Computed values

[PET-OMAD-S (machine-learned potential)] KAu₄Ge₂ [I4/mcm]: volume of the unit cell = 593.2 Å³, number of formula units Z = 4
[r2SCAN+rVV10] BaAl₂S₄ (barium thioaluminate) [Cccm]: unit cell volume (28 atoms) = 708.1 Å³, volume per atom = 25.29 Å³
[r²SCAN] Li₃LuSb₂ [P3̄m1]: unit cell volume (6 atoms) = 123.9 Å³, volume per atom = 20.65 Å³
[HSE03] Ni4AgAl5 [P4/mmm]: unit cell volume (Z = 1) = 126.9 Å³
[GGA-PBE] Ru₂Ti₃ [I4/mmm]: cell volume V (10 atoms) = 149.8 Å³
[r2SCAN+rVV10] RbCeAlS₄ [P2₁/m]: unit cell volume (Z = 2) = 361.5 Å³
[r²SCAN] BaScCuSe₃ [Cmcm]: unit cell volume = 580.6 Å³, number of atoms in the cell = 24
[LDA] Cd₆SeSTe₄ [Cm]: cell volume V = 739.4 Å³, number of atoms in the cell = 24